Computed values

| Crystal | Symmetry | System | Theory | Result |
|---|---|---|---|---|
| SnGaTlHgBr4 | Cm | - | PBEsol | lowest optical phonon at the zone centre (negative if imaginary) 13.57 cm⁻¹; mean electronic relative permittivity 7.528; long-wavelength refractive index (mean over directions) 2.744 |
| C2N4O4S3 | C2/c | (001) biaxial strain, ε = -2% | HSE06+D3 | calculated smallest direct gap 2.739 eV; energy relative to the unstrained cell 1.318 meV/atom; mean in-plane stress, positive in tension -0.451 GPa |